DFT results

With r²SCAN, we obtain for Sc4CoZn (space group F-43m) a per-atom electron population of the occupied Sc(3d) states of 2.0, a barycentre of the filled part of the Sc 3d band referenced to the Fermi energy of -1.29 eV, a per-atom electron population of the occupied Co(3d) states of 8.0, a barycentre of the filled part of the Co 3d band referenced to the Fermi energy of -1.70 eV, a per-atom electron population of the occupied Zn(3d) states of 9.9 and a barycentre of the filled part of the Zn 3d band referenced to the Fermi energy of -7.12 eV.
With r2SCAN+U, we obtain for monoclinic RuMnLaCaO6 (space group Pc) a per-atom electron population of the occupied La(5d) states of 1.2, an occupied La 5d band centre relative to the VBM of -4.40 eV, a per-atom electron population of the occupied La(4f) states of 0.2, an occupied La 4f band centre relative to the VBM of -3.30 eV, a per-atom electron population of the occupied Mn(3d) states of 5.1 and an occupied Mn 3d band centre relative to the VBM of -3.20 eV.
Calculations on FePd8Pt2 (space group C2/m) with r²SCAN yield a per-atom electron population of the occupied Fe(3d) states of 6.3, a barycentre of the filled part of the Fe 3d band referenced to the Fermi energy of -4.07 eV, a per-atom electron population of the occupied Pd(4d) states of 9.3, a barycentre of the filled part of the Pd 4d band referenced to the Fermi energy of -2.77 eV, a per-atom electron population of the occupied Pt(5d) states of 9.0 and a barycentre of the filled part of the Pt 5d band referenced to the Fermi energy of -2.99 eV.
Calculations on tetragonal AlPt2ScLa (space group I-4m2) with r²SCAN yield a per-atom electron population of the occupied Pt(5d) states of 9.0, a barycentre of the filled part of the Pt 5d band referenced to the Fermi energy of -3.85 eV, a per-atom electron population of the occupied Al(3p) states of 2.3 and a barycentre of the filled part of the Al 3p band referenced to the Fermi energy of -3.08 eV.
With r²SCAN, we obtain for hexagonal HfBaSi3O9 (space group P-6c2) a per-atom electron population of the occupied Ba(5p) states of 5.9, an occupied Ba 5p band centre relative to the VBM of -10.42 eV, a per-atom electron population of the occupied Hf(5d) states of 1.7, an occupied Hf 5d band centre relative to the VBM of -3.27 eV, a per-atom electron population of the occupied Si(3p) states of 0.9 and an occupied Si 3p band centre relative to the VBM of -4.29 eV.
With r²SCAN, we obtain for LaRhIrGe2 (space group I-4m2) a per-atom electron population of the occupied La(5d) states of 2.1, a barycentre of the filled part of the La 5d band referenced to the Fermi energy of -2.96 eV, a per-atom electron population of the occupied La(4f) states of 0.2, a barycentre of the filled part of the La 4f band referenced to the Fermi energy of -2.18 eV, a per-atom electron population of the occupied Rh(4d) states of 8.3 and a barycentre of the filled part of the Rh 4d band referenced to the Fermi energy of -3.15 eV.
Calculations on tetragonal SnIrNiLaP (space group P4/nmm) with r²SCAN yield a per-atom electron population of the occupied Ir(5d) states of 8.1, a barycentre of the filled part of the Ir 5d band referenced to the Fermi energy of -2.56 eV, a per-atom electron population of the occupied Sn(5s) states of 1.3, a barycentre of the filled part of the Sn 5s band referenced to the Fermi energy of -8.07 eV, a per-atom electron population of the occupied Sn(5p) states of 2.7 and a barycentre of the filled part of the Sn 5p band referenced to the Fermi energy of -3.27 eV.
With r²SCAN, we obtain for Pt9Sn2Bi (space group P4/mmm) a per-atom electron population of the occupied Bi(6s) states of 1.8, a barycentre of the filled part of the Bi 6s band referenced to the Fermi energy of -11.71 eV, a per-atom electron population of the occupied Bi(6p) states of 2.9 and a barycentre of the filled part of the Bi 6p band referenced to the Fermi energy of -5.75 eV.
Calculations on Ca2Bi2O2Se3 (space group C2/m) with r²SCAN yield a per-atom electron population of the occupied Se(4p) states of 4.8 and an occupied Se 4p band centre relative to the VBM of -2.48 eV.
Calculations on monoclinic KZrF5·H2O (space group P21/c) with r²SCAN yield a per-atom electron population of the occupied H(1s) states of 0.3, an occupied H 1s band centre relative to the VBM of -5.74 eV, a per-atom electron population of the occupied F(2p) states of 5.6 and an occupied F 2p band centre relative to the VBM of -1.61 eV.
Calculations on monoclinic Sc3YLa (space group C2/m) with r²SCAN yield a per-atom electron population of the occupied La(5d) states of 2.9, a barycentre of the filled part of the La 5d band referenced to the Fermi energy of -1.09 eV, a per-atom electron population of the occupied La(4f) states of 0.1, a barycentre of the filled part of the La 4f band referenced to the Fermi energy of -0.50 eV, a per-atom electron population of the occupied Y(4d) states of 2.2 and a barycentre of the filled part of the Y 4d band referenced to the Fermi energy of -0.97 eV.
Calculations on HgP2 (space group R3m) with r2SCAN+rVV10 yield a per-atom electron population of the occupied Hg(5d) states of 10, an occupied Hg 5d band centre relative to the VBM of -5.77 eV, a per-atom electron population of the occupied P(3p) states of 3.3 and an occupied P 3p band centre relative to the VBM of -4.51 eV.
Calculations on hexagonal Sn3Au2Sc3 (space group P-62m) with r²SCAN yield a per-atom electron population of the occupied Sc(3d) states of 1.9, a barycentre of the filled part of the Sc 3d band referenced to the Fermi energy of -2.27 eV, a per-atom electron population of the occupied Au(5d) states of 9.6, a barycentre of the filled part of the Au 5d band referenced to the Fermi energy of -5.46 eV, a per-atom electron population of the occupied Sn(5s) states of 1.5 and a barycentre of the filled part of the Sn 5s band referenced to the Fermi energy of -7.68 eV.
With r²SCAN, we obtain for orthorhombic Ir2LaSi (space group Cmcm) a per-atom electron population of the occupied La(5d) states of 2.1, a barycentre of the filled part of the La 5d band referenced to the Fermi energy of -2.93 eV, a per-atom electron population of the occupied La(4f) states of 0.2, a barycentre of the filled part of the La 4f band referenced to the Fermi energy of -1.99 eV, a per-atom electron population of the occupied Ir(5d) states of 8.1 and a barycentre of the filled part of the Ir 5d band referenced to the Fermi energy of -2.93 eV.
With r²SCAN, we obtain for tetragonal Al8Au4BaSi (space group P4mm) a per-atom electron population of the occupied Ba(5p) states of 5.9, a barycentre of the filled part of the Ba 5p band referenced to the Fermi energy of -13.40 eV, a per-atom electron population of the occupied Au(5d) states of 9.5, a barycentre of the filled part of the Au 5d band referenced to the Fermi energy of -6.05 eV, a per-atom electron population of the occupied Al(3p) states of 2.2 and a barycentre of the filled part of the Al 3p band referenced to the Fermi energy of -3.79 eV.
Calculations on CsRbBeF4 (space group P21/m) with r²SCAN yield a per-atom electron population of the occupied Cs(5p) states of 5.9, an occupied Cs 5p band centre relative to the VBM of -4.59 eV, a per-atom electron population of the occupied Rb(4p) states of 5.9, an occupied Rb 4p band centre relative to the VBM of -6.89 eV, a per-atom electron population of the occupied F(2p) states of 5.7 and an occupied F 2p band centre relative to the VBM of -1.11 eV.
With r²SCAN, we obtain for cubic ZnAgSrBa (space group F-43m) a per-atom electron population of the occupied Ba(5p) states of 6.0, a barycentre of the filled part of the Ba 5p band referenced to the Fermi energy of -13.96 eV, a per-atom electron population of the occupied Ag(4d) states of 9.9, a barycentre of the filled part of the Ag 4d band referenced to the Fermi energy of -4.74 eV, a per-atom electron population of the occupied Zn(3d) states of 10 and a barycentre of the filled part of the Zn 3d band referenced to the Fermi energy of -7.31 eV.
With r²SCAN, we obtain for orthorhombic SnGa2Ca2 (space group Cmmm) a per-atom electron population of the occupied Sn(5p) states of 3.4 and a barycentre of the filled part of the Sn 5p band referenced to the Fermi energy of -2.08 eV.
Calculations on tetragonal Ga2Ag2Sr (space group P4/nmm) with r²SCAN yield a per-atom electron population of the occupied Ag(4d) states of 9.7, a barycentre of the filled part of the Ag 4d band referenced to the Fermi energy of -5.25 eV, a per-atom electron population of the occupied Ga(4s) states of 1.5, a barycentre of the filled part of the Ga 4s band referenced to the Fermi energy of -6.16 eV, a per-atom electron population of the occupied Ga(4p) states of 2.6 and a barycentre of the filled part of the Ga 4p band referenced to the Fermi energy of -2.34 eV.
With r2SCAN+rVV10, we obtain for C4H5AgN4S2 (space group P-1) a per-atom electron population of the occupied Ag(4d) states of 9.9, an occupied Ag 4d band centre relative to the VBM of -2.58 eV, a per-atom electron population of the occupied C(2p) states of 2.3, an occupied C 2p band centre relative to the VBM of -5.77 eV, a per-atom electron population of the occupied N(2p) states of 3.2 and an occupied N 2p band centre relative to the VBM of -5.22 eV.
Calculations on orthorhombic PaDyPo4 (space group Imm2) with r2SCAN+rVV10 yield a per-atom electron population of the occupied Po(6p) states of 4.2 and a barycentre of the filled part of the Po 6p band referenced to the Fermi energy of -2.95 eV.
With r²SCAN, we obtain for tetragonal ZnCu2Nb (space group P4/mmm) a per-atom electron population of the occupied Nb(4d) states of 4.5, a barycentre of the filled part of the Nb 4d band referenced to the Fermi energy of -2.19 eV, a per-atom electron population of the occupied Cu(3d) states of 9.7, a barycentre of the filled part of the Cu 3d band referenced to the Fermi energy of -3.36 eV, a per-atom electron population of the occupied Zn(3d) states of 10 and a barycentre of the filled part of the Zn 3d band referenced to the Fermi energy of -7.67 eV.
With r²SCAN, we obtain for orthorhombic AlFeMn2 (space group Imm2) a per-atom electron population of the occupied Mn(3d) states of 5.7, a barycentre of the filled part of the Mn 3d band referenced to the Fermi energy of -2.62 eV, a per-atom electron population of the occupied Fe(3d) states of 6.9, a barycentre of the filled part of the Fe 3d band referenced to the Fermi energy of -2.06 eV, a per-atom electron population of the occupied Al(3p) states of 2.7 and a barycentre of the filled part of the Al 3p band referenced to the Fermi energy of -3.50 eV.
Calculations on tetragonal Sn2IrRhSr (space group P4/nmm) with r²SCAN yield a per-atom electron population of the occupied Sn(5p) states of 2.8 and a barycentre of the filled part of the Sn 5p band referenced to the Fermi energy of -3.28 eV.